Calculated properties

Ca2SeF2 in P-3m1 / PBEsol / highest zone-centre vibration of the computed cell: 311.7 cm⁻¹
RuAs4 in P-1 / HSE06 / highest zone-centre vibration of the computed cell: 312.2 cm⁻¹
CdMgS2 in I-42d / HSE06 / highest zone-centre vibration of the computed cell: 345.8 cm⁻¹
AuCu2Na3C6 in C2/m / HSE06 / highest zone-centre vibration of the computed cell: 2055 cm⁻¹